1. I41md TaAs(001) on I41md NbP(001), fit 2: r²SCAN+rVV10 shortest distance across the interface 2.71 Å
2. AuSn₄(001) on an Al₄C₃(0001) substrate: r²SCAN+rVV10 shortest distance across the interface 2.47 Å, interface dipole potential 1.26 eV
3. V₈N(110) on a KMgH₃(110) substrate: r²SCAN+rVV10 shortest distance across the interface 1.81 Å, interface dipole potential 1.16 eV
4. TaSb₂(001) on a ZnO(112̄0) substrate: r²SCAN+rVV10 shortest distance across the interface 1.98 Å, interface dipole potential -0.851 eV
5. NiSi(111) on a cubic CdSe(100) substrate: r²SCAN+rVV10 shortest distance across the interface 2.31 Å, interface dipole potential 0.01 eV
6. trigonal SiO₂(011̄1) on an Ag₂O(110) substrate: r²SCAN+rVV10 shortest distance across the interface 1.61 Å
7. Al(111) on an AlN(112̄0) substrate: r²SCAN+rVV10 shortest distance across the interface 1.96 Å, interface dipole potential 0.514 eV
8. MgAu(111) on a BaWO₄(001) substrate: r²SCAN+rVV10 shortest distance across the interface 1.96 Å, interface dipole potential 0.548 eV
9. I4/mmm VNi3(101) on C2/m BiS2(10-1): r²SCAN+rVV10 shortest distance across the interface 2.12 Å
10. Ta₂Te₃(201̄) on a cubic ZnS(100) substrate: r²SCAN+rVV10 shortest distance across the interface 2.93 Å, interface dipole potential -0.530 eV
11. Ag(111) on a Cs₂PtC₂(101̄0) substrate: r²SCAN+rVV10 shortest distance across the interface 3.49 Å, interface dipole potential 2.74 eV
12. MgAl₂O₄(100) on a Mg₃NF₃(100) substrate: r²SCAN+rVV10 shortest distance across the interface 1.94 Å